DFT results

ordered GeS₀.₅Se₁.₅ (space group P3̄m1) was studied in DFT-LDA, where its cell volume (12 atoms) equals 251.4 Å³.